Simulation summary

crystal; symmetry; theory; result
Tl2Ge2O5; C2, monoclinic; HSEsol; "unit cell volume 334.6 Å³; number of formula units Z 2; volume per atom 18.59 Å³"
AgPdF4; C2/m, monoclinic; r²SCAN; cell volume (12 atoms) 177.0 Å³
Mg3CdO4; Cmmm, orthorhombic; HSE; "unit cell volume 165.1 Å³; number of formula units Z 2; volume per atom 10.32 Å³"
Fe3AlGe2; Cmmm, orthorhombic; r²SCAN+rVV10; "cell volume V (12 atoms) 173.2 Å³; volume per atom 14.43 Å³"
Sb2AlAs3; P3m1, trigonal; GGA-PBEsol; "unit cell volume (6 atoms) 175.0 Å³; volume per atom 29.17 Å³"
BaZnOS; Cmcm, orthorhombic; rVV10; unit cell volume (16 atoms) 319.7 Å³
TiZrSi2O8; I-4, tetragonal; GGA-PBE; "unit cell volume 230.5 Å³; number of formula units Z 2; volume per atom 9.606 Å³"
UCuAs2; P4/nmm, tetragonal; SevenNet-0 (machine-learned potential); unit cell volume (Z = 2) 148.3 Å³